NaNbO<sub>2</sub> in P-6m2, No. 187 was studied in r2SCAN meta-GGA, where its volume of the unit cell (Z = 1) equals 44.49 Å³.